At the r2SCAN level, Cr2Ni6Pt (C2/m) shows an elastic constant C11 of 325 GPa, an elastic constant C12 of 159 GPa, an elastic constant C13 of 113 GPa, an elastic constant C22 of 273 GPa, an elastic constant C23 of 158 GPa and an elastic constant C33 of 328 GPa.
At the HSE06 level, C10H18Cu2N4O10 (P-1) shows a largest sphere-integrated Cu moment magnitude of 0.73 μB.